Simulation summary

Be2GeSiP4 [I-4] | DFT-r2SCAN | heat capacity at constant volume (50 K): 16.0 J/(mol K) | heat capacity at constant volume (100 K): 54.4 J/(mol K) | heat capacity at constant volume (200 K): 118.4 J/(mol K) | heat capacity at constant volume (298 K): 152.8 J/(mol K) | heat capacity at constant volume (600 K): 185.6 J/(mol K) | heat capacity at constant volume (1000 K): 194.4 J/(mol K)
CaBaSbF7 [P21/c] | DFT-r2SCAN | heat capacity at constant volume (50 K): 58 J/(mol K) | heat capacity at constant volume (100 K): 129 J/(mol K) | heat capacity at constant volume (200 K): 200 J/(mol K) | heat capacity at constant volume (298 K): 224 J/(mol K) | heat capacity at constant volume (600 K): 243 J/(mol K) | heat capacity at constant volume (1000 K): 247 J/(mol K)
D022 Ni3Ta [I4/mmm] | DFT-r2SCAN | heat capacity at constant volume (50 K): 18.4 J/(mol K) | heat capacity at constant volume (100 K): 56.8 J/(mol K) | heat capacity at constant volume (200 K): 85.2 J/(mol K) | heat capacity at constant volume (298 K): 92.8 J/(mol K) | heat capacity at constant volume (600 K): 98.0 J/(mol K) | heat capacity at constant volume (1000 K): 99.2 J/(mol K)
ThAg2Ba2Se5 [C2/m] | r2SCAN+rVV10 | heat capacity at constant volume (50 K): 126 J/(mol K) | heat capacity at constant volume (100 K): 200 J/(mol K) | heat capacity at constant volume (200 K): 235 J/(mol K) | heat capacity at constant volume (298 K): 243 J/(mol K) | heat capacity at constant volume (600 K): 248 J/(mol K) | heat capacity at constant volume (1000 K): 249 J/(mol K)
dolomite-type BaTiB2O6 | DFT-r2SCAN | heat capacity at constant volume (50 K): 33 J/(mol K) | heat capacity at constant volume (100 K): 72 J/(mol K) | heat capacity at constant volume (200 K): 127 J/(mol K) | heat capacity at constant volume (298 K): 161 J/(mol K) | heat capacity at constant volume (600 K): 212 J/(mol K) | heat capacity at constant volume (1000 K): 234 J/(mol K)
φ-In2Ag | DFT-r2SCAN | heat capacity at constant volume (50 K): 48.9 J/(mol K) | heat capacity at constant volume (100 K): 66.0 J/(mol K) | heat capacity at constant volume (200 K): 72.3 J/(mol K) | heat capacity at constant volume (298 K): 73.8 J/(mol K) | heat capacity at constant volume (600 K): 74.7 J/(mol K) | heat capacity at constant volume (1000 K): 74.7 J/(mol K)
La4O4SeS2 [Amm2] | DFT-r2SCAN | heat capacity at constant volume (50 K): 62 J/(mol K) | heat capacity at constant volume (100 K): 138 J/(mol K) | heat capacity at constant volume (200 K): 213 J/(mol K) | heat capacity at constant volume (298 K): 242 J/(mol K) | heat capacity at constant volume (600 K): 265 J/(mol K) | heat capacity at constant volume (1000 K): 271 J/(mol K)
TaIrBa2O6 [Fm-3m] | DFT-r2SCAN | heat capacity at constant volume (50 K): 39 J/(mol K) | heat capacity at constant volume (100 K): 98 J/(mol K) | heat capacity at constant volume (200 K): 167 J/(mol K) | heat capacity at constant volume (298 K): 200 J/(mol K) | heat capacity at constant volume (600 K): 234 J/(mol K) | heat capacity at constant volume (1000 K): 243 J/(mol K)
NiMg14SrO16 [P4/mmm] | r2SCAN+U | heat capacity at constant volume (50 K): 32 J/(mol K) | heat capacity at constant volume (100 K): 182 J/(mol K) | heat capacity at constant volume (200 K): 470 J/(mol K) | heat capacity at constant volume (298 K): 614 J/(mol K) | heat capacity at constant volume (600 K): 742 J/(mol K) | heat capacity at constant volume (1000 K): 778 J/(mol K)
GaInO3 II | DFT-r2SCAN | heat capacity at constant volume (50 K): 12.5 J/(mol K) | heat capacity at constant volume (100 K): 36.0 J/(mol K) | heat capacity at constant volume (200 K): 74.5 J/(mol K) | heat capacity at constant volume (298 K): 95.5 J/(mol K) | heat capacity at constant volume (600 K): 116.0 J/(mol K) | heat capacity at constant volume (1000 K): 121.5 J/(mol K)